First-principles data

RaPdF4 (space group Cmc21) by r2SCAN -> EFG tensor eigenvalue Vzz for Ra 30.6 ×10²¹ V/m², electric field gradient asymmetry η at the radium nucleus 0.39
UPt5Al2 (space group I4/mmm) by HISS -> DOS within ~0.2 eV of EF 0.169 states/eV per atom, spin polarization P close to the Fermi level -0.97 %, maximum site-projected spin moment 1.863 μ_B